First-principles data

Within r2SCAN, MgTaF₆ (#2) is found to have a hole mass (at 15° from [10−1]) of 9.4 m_e and a hole mass (at 18° from [1−10]) of 27 m_e.

C₁₉H₃₈O₇ (#1) was studied in r²SCAN+rVV10, where its volume equals 7.1 Å³ per atom.

potassium cadmium fluoride (#62) was studied in HSE06, where its theoretical least direct gap equals 6.20 eV.

O on As's site in Ba3As14 (P21/c) (site 4e at 0.39 0.56 0.82) was studied in DD-RSH-CAM (remark: further charges may be stable), where its transition level above valence band (+1/-1) equals 0.97 eV and its transition level below conduction band (+1/-1) equals 0.85 eV.

cupric oxide (#131) was studied in HSE06, where its theoretical band gap equals 2.71 eV.

Ba₄Cu₃Ga (#25) was studied in r2SCAN, where its mean Bader charge (Ba) equals 1.01 e, its mean Bader charge (Cu) equals -0.97 e and its mean Bader charge (Ga) equals -1.10 e.

Within PBEsol on HSE06 bands with spin–orbit coupling, wurtzite magnesium telluride (#186) is found to have a hole mobility at 300 K (in the basal plane) of 26.75 cm²/(V s), a hole mobility at 300 K (along c) of 30.55 cm²/(V s), a hole mobility at 300 K (in the strained plane, on average) of 26.75 cm²/(V s) and a hole mobility at 300 K (normal to the strained plane) of 30.55 cm²/(V s).

Within SevenNet-l3i5 (machine-learned potential), neutral v_N (site 2 of 5) in Zr₅V₂C₂N₅ (#1) (28-atom supercell, elemental reference states) is found to have a formation energy of 2.71 eV.

Mg₅Te₄S (#4) was studied in HSE06, where its theoretical band gap equals 3.42 eV.

Pb2Cd3S3Se2 (R3m) was studied in PET-OMat-S (machine-learned potential) (remark: without LO-TO splitting), where its highest zone-center phonon frequency equals 267 cm⁻¹.

Ge₆SiC (#156) (under biaxial strain of +0.75% in the (0001) plane) was studied in PBEsol, where its lowest optical phonon at the zone centre (negative if imaginary) equals 50.75 cm⁻¹.

Sc₅Rh₃ (#65) was studied in r2SCAN, where its interband ε2 (3 eV) equals 14 and its interband ε2 (5 eV) equals 9.9.